DFT results

Q: What does DFT-r2SCAN give for silicon in I-42d?
A: The formation energy is 0.26 eV/atom.

Task: estimate the r2SCAN+rVV10 result for NaW3O9 in Pmmm.
Answer: highest plasma frequency 3.86 eV and ratio of the highest to the middle plasma frequency 1.5